Computed values

When diffusion of interstitial C in hafnium dioxide (polar orthorhombic, doubly negative) is calculated with RPA+ on r²SCAN's orbitals (remark: this method missed its lab check), the migration barrier (along [0 0 1]) is 1.20 eV.
We ran r2SCAN on Re migration by the vacancy mechanism in Nb (Im-3m) (bcc, on Nb's site, paired with a vacancy of Nb) and found that its migration barrier (in all three dimensions) is 1.92 eV, its top of the highest hop in which the guest moves is 1.92 eV, its activation energy of diffusion is 4.57 eV, its vacancy formation energy is 2.82 eV and its solute-vacancy binding energy (positive if they attract) is 0.18 eV.
When diffusion of interstitial Ag in gallium(III) nitride (wurtzite, singly positive) is calculated with RPA+ on r²SCAN's orbitals (remark: this method missed its lab check), the migration barrier (within the (0 0 1) plane) is 0.26 eV.
We ran RPA+ on r²SCAN's orbitals on Co migration by the interstitial mechanism in AlN (wurtzite, charge +1, unpaired electrons: 2) (remark: this method missed its lab check) and found that its migration barrier (within the (0 0 1) plane) is 1.64 eV.
When diffusion of interstitial Ga in silicon dioxide (P3_221) (α-quartz, singly positive) is calculated with r2SCAN, the migration barrier (along [0 0 1]) is 0.11 eV and the upper bound on the migration barrier (in all three dimensions) is 1.06 eV.
We ran RPA+ on r²SCAN's orbitals on O vacancy diffusion in germanium oxide (rutile, doubly positive) (remark: not checked against measurements) and found that its migration barrier (one hop, over the second shortest distance, 2.68 Å) is 1.71 eV.
When diffusion of interstitial Pd in lanthanum(III) oxide (P-3m1) (hexagonal, doubly positive) is calculated with r2SCAN, the migration barrier (within the (0 0 1) plane) is 1.60 eV and the upper bound on the migration barrier (in all three dimensions) is 2.63 eV.
When diffusion of interstitial Al in yttrium(III) oxide (bixbyite, triply positive) is calculated with r2SCAN (remark: this method missed its lab check), the migration barrier (in all three dimensions) is 1.87 eV.
We ran r2SCAN on Ge migration by the vacancy mechanism in In2O3 (Ia-3) (bixbyite, on In's site, paired with a vacancy of In, charge -2) and found that its migration barrier (in all three dimensions) is 2.25 eV and its top of the highest hop in which the guest moves is 2.25 eV.
We ran HSE06 on diffusion of interstitial Mo in aluminum arsenide (F-43m) (zinc-blende, net charge 0) (remark: At the highest saddle the closed shell isn't the lowest electronic state; If the spin changes on the way, to 4 unpaired electrons, the barrier in r2SCAN could be as low as 2.25 eV; If the spin changes on the way, to 4 unpaired electrons, the barrier in HSE06 could be as low as 2.22 eV; If the spin changes on the way, to 2 unpaired electrons, the barrier in r2SCAN in the smaller cell could be as low as 2.72 eV) and found that its migration barrier (in all three dimensions) is 3.24 eV.
When diffusion of interstitial H in silicon nitride (P6_3/m) (β-phase, singly negative) is calculated with HSE06, the migration barrier (along [0 0 1]) is 0.78 eV.
We ran r2SCAN on diffusion of interstitial Ga in zinc telluride (zinc-blende, singly positive) (remark: this method missed its lab check) and found that its migration barrier (in all three dimensions) is 1.16 eV.
We ran r2SCAN on Ge migration by the interstitial mechanism in C (Fd-3m) (diamond-cubic, charge +2) and found that its migration barrier (in all three dimensions) is 5.19 eV.
We ran r2SCAN on Ta migration by the interstitial mechanism in Al2O3 (R-3c) (corundum, charge +2, unpaired electrons: 1) and found that its migration barrier (along [0 0 1]) is 2.78 eV and its upper bound on the migration barrier (in all three dimensions) is 2.94 eV.
When the Nb–vacancy pair moving on the Co sublattice in cobalt (P6_3/mmc) (hcp) is calculated with r2SCAN (remark: In r2SCAN this host's supercell distorts by itself, as its close-packed layers shift by about 0.02 Å into pairs, which gains about 0.3 eV), the migration barrier (in all three dimensions) is 0.97 eV, the top of the highest hop in which the guest moves is 0.29 eV and the activation energy of diffusion is 2.55 eV.
We ran RPA+ on r²SCAN's orbitals on diffusion of interstitial Mo in silicon carbide (3C, net charge 0) (remark: this method missed its lab check) and found that its migration barrier (in all three dimensions) is 2.64 eV.
When diffusion of interstitial Ru in beryllia (P6_3mc) (wurtzite, singly positive, unpaired electrons: 1) is calculated with r2SCAN, the migration barrier (within the (0 0 1) plane) is 1.18 eV and the upper bound on the migration barrier (in all three dimensions) is 1.45 eV.
We ran HSE06 on a learned potential's paths on Ba migration by the interstitial mechanism in BaBiO(BO3) (Pnma) (charge: 2, path: the easiest) and found that its migration barrier is 0.20 eV.
We ran HSE06 on diffusion of interstitial Li in tungsten diselenide (P6_3/mmc) (bulk 2H, singly positive) and found that its migration barrier (within the (0 0 1) plane) is 0.47 eV.
We ran HSE06 on Sn migration by the vacancy mechanism in TiO2 (I41/amd) (anatase, on Ti's site, paired with a vacancy of Ti, charge -4) (remark: The r2SCAN search in 96 sites also met a path whose top is at only about 2.1 eV) and found that its migration barrier (in all three dimensions) is 2.62 eV and its top of the highest hop in which the guest moves is 2.77 eV.
We ran r2SCAN on diffusion of interstitial He in nickel monosilicide (Pnma) (orthorhombic) and found that its migration barrier (along [0 1 0]) is 0.88 eV, its upper bound on the migration barrier (within the (1 0 0) plane) is 1.03 eV and its upper bound on the migration barrier (in all three dimensions) is 1.05 eV.
When Si migration by the vacancy mechanism in BN (zinc-blende, on B's site, paired with a vacancy of B, charge -2) is calculated with CCSD(T) embedded in RPA+ (remark: this method missed its lab check), the migration barrier (in all three dimensions) is 3.93 eV.
We ran r²SCAN+U on a learned potential's paths on Ni migration by the interstitial mechanism in ilmenite NiTiO3 (R-3) (charge: 2, path: the easiest) and found that its migration barrier is 2.89 eV.
We ran RPA+ on r²SCAN's orbitals on diffusion of interstitial F in scandium(III) oxide (bixbyite, singly negative) (remark: this method missed its lab check) and found that its migration barrier (in all three dimensions) is 2.17 eV.
When Ar migration by the interstitial mechanism in YOF (R-3m) (rhombohedral, charge 0) is calculated with r2SCAN, the migration barrier (within the (0 0 1) plane) is 0.88 eV and the upper bound on the migration barrier (in all three dimensions) is 2.54 eV.
We ran r2SCAN on diffusion of interstitial Fe in yttrium trifluoride (orthorhombic, triply positive, unpaired electrons: 5) (remark: this method missed its lab check) and found that its migration barrier (along [0 1 0]) is 1.73 eV.
When O vacancy diffusion in gallia (β-phase, doubly positive) is calculated with RPA+ on r²SCAN's orbitals (remark: not checked against measurements), the migration barrier (one hop, over the third shortest distance, 2.81 Å) is 2.02 eV.
We ran r²SCAN on a learned potential's paths on O vacancy diffusion in ordered Hf0.5Zr0.5O2 (P-1) (ion charge: -2, path: the easiest) and found that its migration barrier is 0.91 eV.
When diffusion of interstitial In in yttrium aluminum garnet (Ia-3d) (garnet, singly positive) is calculated with HSE06, the migration barrier (in all three dimensions) is 0.47 eV.
We ran r2SCAN on diffusion of interstitial Co in ordered Si0.5Ge0.5 (F-43m) (ordered zinc-blende, net charge 0, unpaired electrons: 1) (remark: The lowest form's or the saddle's largest moves, in the smaller cell and then in HSE06, add up to over 0.8 Å, so HSE06's value is less sure; In HSE06 the form with 3 unpaired electrons is 0.11 eV lower, and its own barrier is 0.89 eV) and found that its migration barrier (in all three dimensions) is 0.30 eV.
We ran r2SCAN on the S–vacancy pair moving on the O sublattice in zinc(II) oxide (P6_3mc) (wurtzite, doubly positive) and found that its migration barrier (within the (0 0 1) plane) is 1.52 eV, its top of the highest hop in which the guest moves is 0.82 eV and its upper bound on the migration barrier (in all three dimensions) is 1.59 eV.
We ran r2SCAN on the Ag–vacancy pair moving on the Co sublattice in cobalt disilicide (Fm-3m) (fluorite-type) and found that its migration barrier (in all three dimensions) is 2.44 eV and its top of the highest hop in which the guest moves is 2.15 eV.